Computed values

- CdSbO₂F in P2₁/m: DFT-LDA cell volume V 144.2 Å³, number of atoms in the cell 10, volume per atom 14.42 Å³
- YZr4N4 in I4/m: PET-OMAD-S (machine-learned potential) cell volume V 245.6 Å³, number of atoms in the cell 18, volume per atom 13.64 Å³
- Dy₃Co₂Ge₄ in C2/m: r2SCAN meta-GGA cell volume V (18 atoms) 335.3 Å³
- C8H24Cl2S2Sb2Sn in P21/c: r²SCAN+rVV10 cell volume V (Z = 2) 885.3 Å³
- Mn₄Sn in I4/m: r2SCAN meta-GGA cell volume V 161.4 Å³, number of atoms in the cell 10
- SrYSnSb₃ in P3̄m1: r²SCAN+rVV10 cell volume V (24 atoms) 763.7 Å³
- ScNb₃C₂P₂ in P3m1: DFT (PBEsol) cell volume V 108.9 Å³, number of formula units Z 1, volume per atom 13.62 Å³
- Sc₂Ti₂BiSb in I4mm: r2SCAN meta-GGA cell volume V (Z = 2) 258.2 Å³
- CdInAlSe3Te in P1: DFT (PBEsol) cell volume V (Z = 1) 197.0 Å³
- Fe₃PbGe₂ in P6/mmm: DFT (PBEsol) cell volume V 89.87 Å³, number of formula units Z 1, volume per atom 14.98 Å³
- RbIn₅S₈ in C2/m: r²SCAN+rVV10 cell volume V 661.9 Å³, number of atoms in the cell 28
- TlInP₂ in R3m: PBE+D4 cell volume V (hexagonal axes) 321.0 Å³, number of atoms in the cell 12
- HfH₂Se₂ in C2/m: r²SCAN+D3(BJ) cell volume V 211.9 Å³, number of atoms in the cell 10, volume per atom 21.19 Å³
- LaIr2GeSi in I4mm: rMS-RPBEl cell volume V 179.4 Å³, number of atoms in the cell 10, volume per atom 17.94 Å³
- CsFeCl₄ in Cmcm: r²SCAN+U+rVV10 cell volume V (24 atoms) 715.0 Å³
- Pt3CuNiAl3 in I4mm: DFT (PBEsol) cell volume V 443.6 Å³, number of formula units Z 4